DFT results

Calculations on monoclinic HgZnSe$_{2}$ in Cm with r²SCAN yield a cell volume of 415.3 Å³ and a number of atoms in the cell of 16. With PBE, we obtain for tetragonal Zr$_{2}$TaBa$_{3}$O$_{9}$ in P4/mmm a volume of the conventional unit cell (15 atoms) of 222.4 Å³. Calculations on monoclinic Sb$_{2}$AsPO$_{8}$ in Pm with SevenNet-0+D3(BJ) (machine-learned potential) yield a volume of the conventional unit cell of 170.7 Å³, a number of atoms in the cell of 12 and a volume per atom of 14.23 Å³. Calculations on rock-salt AlAs in Fm-3m with r²SCAN yield a volume of the conventional unit cell (Z = 4) of 145.4 Å³ and a volume per atom of 18.18 Å³.